Sr6Ag3Zn (P21/m) | DFT (r2SCAN) | energy above hull: 56 meV/atom | cohesive energy: 2.25 eV/atom | states at Fermi level: 0.72 per eV per atom | unenhanced Sommerfeld coefficient: 16.9 mJ/(mol K²) | density: 4.08 g/cm³